crystal & symmetry & method & permittivity at 633 nm (ε1) & permittivity at 633 nm (ε2) \\
\hline
tetragonal Pd₉InSb₂ & P4/mmm, tetragonal & DFT (r2SCAN) & -8.1 & 33 \\
orthorhombic TaMo₂B₄ & Immm, orthorhombic & DFT (r2SCAN) & -16 & 23 \\
trigonal TiMnAs₂ & P-3m1, trigonal & DFT (r2SCAN) & 2.6 & 18 \\
tetragonal TiTaMnRu & P4mm, tetragonal & DFT (r2SCAN) & 22 & 33 \\